Calculated properties

| formula | space group | method | remark | energy relative to the P4/mmm structure [meV/atom] |
|---|---|---|---|---|
| Cd5Cu | Cmmm, No. 65 | SCAN+rVV10 | doubtful: it includes the strain energy of another functional's geometry | 25.63 |